First-principles data

- InB5P3Sb3 (P3m1): r2SCAN lowest optical phonon at the zone centre (negative if imaginary) 25.52 cm⁻¹
- ZrSnS4 (Imma): HSE03 computed band gap 0.99 eV
- ZnTaO3F (P-1): r2SCAN shifted to the HSE06 gap onset of direct absorption at 1 per μm 6.26 eV, computed onset above band gap 0.25 eV, onset of direct absorption at 10 per μm 6.50 eV, direct absorption at 589 nm 0.00 per μm, efficiency of an ideal solar cell 0.5 μm thick by direct absorption 0.0 %
- Li4Sc2Al2Se3S5 (P1): PET-MAD-S 1.6+D3(BJ) (machine-learned potential) formation energy -1.61 eV/atom